DFT results

We ran r2SCAN on CrScZnS$_{4}$ [Imma] and found that its mean Bader charge on zinc atoms is 1.00 e, its mean Bader charge on scandium atoms is 1.88 e, its mean Bader charge on chromium atoms is 1.44 e and its mean Bader charge on sulfur atoms is -1.08 e.
When ZrCs$_{2}$Br$_{4}$Cl$_{2}$ [C2/m] is calculated with r2SCAN+rVV10, the mean Bader charge on cesium atoms is 0.87 e, the mean Bader charge on zirconium atoms is 2.34 e, the mean Bader charge on bromine atoms is -0.67 e and the mean Bader charge on chlorine atoms is -0.71 e.
When YCoBC [P4/nmm] is calculated with r2SCAN, the mean Bader charge on yttrium atoms is 1.87 e, the mean Bader charge on cobalt atoms is 0.00 e, the mean Bader charge on boron atoms is 0.37 e and the mean Bader charge on carbon atoms is -2.24 e.
When Zn$_{2}$Ni$_{6}$Ca$_{3}$ [Im-3m] is calculated with r2SCAN, the mean Bader charge on calcium atoms is 1.24 e, the mean Bader charge on nickel atoms is -0.50 e and the mean Bader charge on zinc atoms is -0.22 e.
When Rb2KAgF6 [I4/m] is calculated with r2SCAN, the mean Bader charge on rubidium atoms is 0.92 e, the mean Bader charge on potassium atoms is 0.89 e, the mean Bader charge on silver atoms is 1.57 e and the mean Bader charge on fluorine atoms is -0.72 e.
When Mn3Sb2O4Br4 [Cmce] is calculated with r2SCAN+U+rVV10, the mean Bader charge on manganese atoms is 1.45 e, the mean Bader charge on antimony atoms is 1.92 e, the mean Bader charge on oxygen atoms is -1.34 e and the mean Bader charge on bromine atoms is -0.71 e.
We ran r2SCAN+U+rVV10 on Mn$_{3}$TlLi$_{4}$Cl$_{12}$ [P1] and found that its mean Bader charge on lithium atoms is 0.91 e, its mean Bader charge on thallium atoms is 0.80 e, its mean Bader charge on manganese atoms is 1.51 e and its mean Bader charge on chlorine atoms is -0.75 e.
When Cr$_{4}$GaLiSe$_{8}$ [F-43m] is calculated with r2SCAN, the mean Bader charge on lithium atoms is 0.88 e, the mean Bader charge on gallium atoms is 1.09 e, the mean Bader charge on chromium atoms is 1.27 e and the mean Bader charge on selenium atoms is -0.88 e.
When MgNi3Ga2 [P6/mmm] is calculated with r2SCAN, the mean Bader charge on magnesium atoms is 1.54 e, the mean Bader charge on nickel atoms is -0.68 e and the mean Bader charge on gallium atoms is 0.25 e.
We ran r2SCAN on Zn$_{5}$CuPt$_{4}$ [P4/mmm] and found that its mean Bader charge on platinum atoms is -0.68 e, its mean Bader charge on copper atoms is -0.15 e and its mean Bader charge on zinc atoms is 0.58 e.
We ran r2SCAN+U on VLuF$_{6}$ [C2/m] and found that its mean Bader charge on lutetium atoms is 2.40 e, its mean Bader charge on vanadium atoms is 2.17 e and its mean Bader charge on fluorine atoms is -0.76 e.
We ran r2SCAN+U on SnCoF$_{6}$ [R-3] and found that its mean Bader charge on cobalt atoms is 1.60 e, its mean Bader charge on tin atoms is 2.87 e and its mean Bader charge on fluorine atoms is -0.75 e.
When Pb$_{9}$Cl$_{2}$O$_{8}$F$_{16}$ [R-3] is calculated with r2SCAN+rVV10, the mean Bader charge on lead atoms is 1.61 e, the mean Bader charge on chlorine atoms is 3.30 e, the mean Bader charge on oxygen atoms is -1.05 e and the mean Bader charge on fluorine atoms is -0.79 e.
We ran r2SCAN on Am$_{2}$PN$_{4}$ [Pnma] and found that its mean Bader charge on americium atoms is 1.94 e, its mean Bader charge on phosphorus atoms is 3.57 e and its mean Bader charge on nitrogen atoms is -1.86 e.
We ran r2SCAN on Fe$_{3}$MgB$_{2}$ [P6$_{4}$22] and found that its mean Bader charge on magnesium atoms is 1.61 e, its mean Bader charge on iron atoms is -0.03 e and its mean Bader charge on boron atoms is -0.76 e.
When BiPdScSe3 [P21/m] is calculated with r2SCAN+rVV10, the mean Bader charge on bismuth atoms is 1.04 e, the mean Bader charge on palladium atoms is -0.17 e, the mean Bader charge on scandium atoms is 1.78 e and the mean Bader charge on selenium atoms is -0.88 e.
When CoMg$_{4}$O$_{5}$ [P-1] is calculated with r2SCAN+U, the mean Bader charge on magnesium atoms is 1.75 e, the mean Bader charge on cobalt atoms is 1.32 e and the mean Bader charge on oxygen atoms is -1.66 e.
When Al$_{5}$Pd$_{2}$Y [Immm] is calculated with r2SCAN, the mean Bader charge on yttrium atoms is 1.73 e, the mean Bader charge on palladium atoms is -3.65 e and the mean Bader charge on aluminum atoms is 1.12 e.
We ran r2SCAN+U on YCrF5 [P21/c] and found that its mean Bader charge on yttrium atoms is 2.42 e, its mean Bader charge on chromium atoms is 1.59 e and its mean Bader charge on fluorine atoms is -0.80 e.
We ran r2SCAN on Cu$_{4}$MnSc$_{5}$ [P4/mmm] and found that its mean Bader charge on scandium atoms is 1.46 e, its mean Bader charge on manganese atoms is -1.22 e and its mean Bader charge on copper atoms is -1.51 e.
When RhNiLa$_{2}$ [Amm2] is calculated with r2SCAN, the mean Bader charge on lanthanum atoms is 1.22 e, the mean Bader charge on nickel atoms is -1.05 e and the mean Bader charge on rhodium atoms is -1.40 e.
When RhNi$_{6}$Mn [P4/mmm] is calculated with r2SCAN, the mean Bader charge on manganese atoms is 0.68 e, the mean Bader charge on nickel atoms is -0.06 e and the mean Bader charge on rhodium atoms is -0.30 e.
When C$_{16}$H$_{36}$Ag$_{2}$N$_{4}$O$_{5}$ [C2] is calculated with r2SCAN+rVV10, the mean Bader charge on silver atoms is 0.53 e, the mean Bader charge on carbon atoms is 0.30 e, the mean Bader charge on oxygen atoms is -1.28 e, the mean Bader charge on nitrogen atoms is -1.14 e and the mean Bader charge on hydrogen atoms is 0.14 e.
When FeMn$_{2}$Si [Pmmm] is calculated with r2SCAN, the mean Bader charge on manganese atoms is 0.32 e, the mean Bader charge on iron atoms is -0.08 e and the mean Bader charge on silicon atoms is -0.56 e.